First-principles data

[DFT-r2SCAN] Ta6Mo5Mn in Immm: sizes of spin moments (with spin-orbit coupling, Mn) = 2.92 μB
[r2SCAN+U] NpLiKBr5 in C2/c: sizes of spin moments (with spin-orbit coupling, Np) = 3.65 μB, net spin moment (with spin-orbit coupling) = 3.88 μB per formula unit
[r2SCAN+rVV10] CoSb2O3At2 in P-1: sizes of spin moments (with spin-orbit coupling, Co) = 2.39 μB
[DFT-r2SCAN] RbPuOsO6 in Imma: sizes of spin moments (with spin-orbit coupling, Pu) = 2.59 μB, net spin moment (with spin-orbit coupling) = 2.97 μB per formula unit
[DFT-r2SCAN] Na4PaPu3S8 in R-3m: sizes of spin moments (with spin-orbit coupling, Pa) = 0.95 μB, sizes of spin moments (with spin-orbit coupling, Pu) = 4.72 μB, net spin moment (with spin-orbit coupling) = 16.46 μB per formula unit
[DFT-r2SCAN] CrTa2 in I4/mmm: sizes of spin moments (with spin-orbit coupling, Cr) = 0.61 μB, net spin moment (with spin-orbit coupling) = 0.44 μB per formula unit
[r2SCAN+U] PuU3Cs2O12 in R-3m: sizes of spin moments (with spin-orbit coupling, Pu) = 3.35 μB, net spin moment (with spin-orbit coupling) = 3.82 μB per formula unit
[DFT-r2SCAN] PtFeW2 in P4/mmm: sizes of spin moments (with spin-orbit coupling, Fe) = 2.45 μB
[r2SCAN+rVV10] V2Te3Se in C2/m: sizes of spin moments (with spin-orbit coupling, V) = 1.48 μB, net spin moment (with spin-orbit coupling) = 2.71 μB per formula unit
[r2SCAN+rVV10] PuZnKS3 in Cmcm: sizes of spin moments (with spin-orbit coupling, Pu) = 4.56 μB, net spin moment (with spin-orbit coupling) = 4.85 μB per formula unit
[r2SCAN+U] PuYbGe2O7 in C2: sizes of spin moments (with spin-orbit coupling, Yb) = 0.62 μB, sizes of spin moments (with spin-orbit coupling, Pu) = 4.03 μB, net spin moment (with spin-orbit coupling) = 3.95 μB per formula unit
[r2SCAN+U] Ca2NpMoO6 in P21/c: sizes of spin moments (with spin-orbit coupling, Np) = 1.84 μB, sizes of spin moments (with spin-orbit coupling, Mo) = 1.68 μB, net spin moment (with spin-orbit coupling) = 4.88 μB per formula unit